## tetragonal Ca2CrPt4Ge3 (space group P-4m2, #115)
DFT-r2SCAN results
Ca 3d projected DOS at the Fermi level (states/eV per Ca atom): 0.26
Cr 3d projected DOS at the Fermi level (states/eV per Cr atom): 0.37
Pt 5d projected DOS at the Fermi level (states/eV per Pt atom): 0.46
Ge 4s projected DOS at the Fermi level (states/eV per Ge atom): 0.034
Ge 4p projected DOS at the Fermi level (states/eV per Ge atom): 0.50